DFT results

Compound	Functional	Remark	Result
AlInP2(112) [zincblende (110)]/SiGe(110) heterostructure, fit 2	r2SCAN+rVV10 with dielectric-dependent hybrid r2SCAN band edges	not checked against measurements	hole barrier from AlInP2 into SiGe -1.06 eV
gallium phosphide (110)/gallium arsenide (100) heterostructure, fit 2	r2SCAN+rVV10 with HSE06 band edges	-	hole barrier from GaP into GaAs -0.281 eV; electron barrier from GaAs into GaP 0.626 eV
strontium carbonate (100)/hafnium diselenide (0001) heterostructure	r2SCAN+rVV10 with HSE06 band edges	-	hole barrier from SrCO3 into HfSe2 -1.23 eV; electron barrier from HfSe2 into SrCO3 4.17 eV
Si3Ge(112) [diamond structure (110)]/ruthenium diantimonide (110) heterostructure	r2SCAN+rVV10 with HSE06 band edges	-	hole barrier from Si3Ge into RuSb2 0.27 eV; electron barrier from RuSb2 into Si3Ge 0.57 eV